[HISS] SrAg4P2 (space group R-3m): unit cell volume (hexagonal axes, 21 atoms) = 418.4 Å³
[r²SCAN] MnPd9Ga2 (space group P4/mmm): unit cell volume (12 atoms) = 176.4 Å³
[PET-OMat-S (machine-learned potential)] Hf2FeCu (space group P4/mmm): unit cell volume (Z = 1) = 64.84 Å³
[HSE06] KLiTe (space group Pnma): unit cell volume (12 atoms) = 348.5 Å³
[MACE-MPA-0 (machine-learned potential)] WMoGe2Si2 (space group P4/mmm): unit cell volume = 87.22 Å³, number of atoms in the cell = 6, volume per atom = 14.54 Å³
[PBEsol] ThAu2Al2 (space group P4/nmm): unit cell volume = 197.5 Å³, number of atoms in the cell = 10
[r2SCAN+U] FeZrI4Br2 (space group C2/m): unit cell volume (32 atoms) = 1412 Å³
[PBEsol] ZnGaSn (space group Fmmm): unit cell volume = 482.8 Å³, number of atoms in the cell = 24
[HSE06+D3(BJ)] TiZrS4 (space group Cm): unit cell volume = 239.9 Å³, number of atoms in the cell = 12
[PBE+D3(BJ)] GeSSe (space group P-3m1): unit cell volume (6 atoms) = 124.2 Å³, volume per atom = 20.70 Å³
[PBE] PbTi2SnS6 (space group P4/mmm): unit cell volume = 215.6 Å³, number of formula units Z = 1
[r2SCAN+rVV10] Na2PtH4 (space group I4/mmm): unit cell volume = 175.7 Å³, number of atoms in the cell = 14
[vdW-DF-cx] zinc-blende AlAs (space group F-43m): unit cell volume = 187.7 Å³, number of formula units Z = 4
[PET-MAD-S 1.6 (machine-learned potential)] In2GaP2As (space group P3m1): unit cell volume (6 atoms) = 148.7 Å³
[OFR2] 211 MAX phase Nb2AlC: unit cell volume = 115.5 Å³, number of formula units Z = 2
[LAK] fluorite-type PtGa2 (space group Fm-3m): unit cell volume = 216.3 Å³, number of formula units Z = 4
[SevenNet-l3i5 (machine-learned potential)] V3Re3Sb2 (space group R32): unit cell volume (hexagonal axes) = 369.5 Å³, number of atoms in the cell = 24
[r2SCAN+SOC] NaTlCaS2 (space group C2/m): unit cell volume (20 atoms) = 514.7 Å³, volume per atom = 25.74 Å³
[MACE-MPA-0 (machine-learned potential)] RuSe2 (space group P42/mnm): unit cell volume (Z = 2) = 123.7 Å³
[PET-OMat-S (machine-learned potential)] Al3BP4 (space group P-43m): unit cell volume = 146.8 Å³, number of formula units Z = 1
[r²SCAN] Ti5B4C3 (space group P-3m1): unit cell volume (12 atoms) = 112.1 Å³, volume per atom = 9.340 Å³
[PBE] UZr2Nb2 (space group R-3m): unit cell volume (hexagonal axes) = 305.9 Å³, number of atoms in the cell = 15
[MACE-MPA-0 (machine-learned potential)] Sn3As2 (space group Pn-3m): unit cell volume = 308.3 Å³, number of formula units Z = 2, volume per atom = 30.83 Å³
[SevenNet-l3i5 (machine-learned potential)] VMoN (space group Imma) (remark: doubtful: it relaxed to a cell whose proportions differ from the given one's by over 8%): unit cell volume (Z = 4) = 139.3 Å³, volume per atom = 11.61 Å³
[PBEsol] Rh2Ga2Sn (space group P-3m1): unit cell volume = 84.08 Å³, number of atoms in the cell = 5
[r²SCAN] Al3BC3 (space group P63/mmc): unit cell volume (Z = 2) = 158.9 Å³, volume per atom = 11.35 Å³
[PET-MAD-S 1.6 (machine-learned potential)] ZnSiP2 (space group Pmm2): unit cell volume = 75.63 Å³, number of formula units Z = 1, volume per atom = 18.91 Å³
[r²SCAN] IrCu3 (space group I4132): unit cell volume (Z = 8) = 393.3 Å³
[PBE+SOC] SnHgSeTe (space group Pmm2): unit cell volume (Z = 1) = 119.5 Å³
[r2SCAN+rVV10] ReTcS4 (space group P-1): unit cell volume = 220.0 Å³, number of formula units Z = 2
[PBEsol] LaTlS2 (space group R-3m): unit cell volume (hexagonal axes, 12 atoms) = 336.4 Å³, volume per atom = 28.04 Å³
[r2SCAN+rVV10] NaYS2 (space group R-3m): unit cell volume (hexagonal axes) = 267.0 Å³, number of atoms in the cell = 12, volume per atom = 22.25 Å³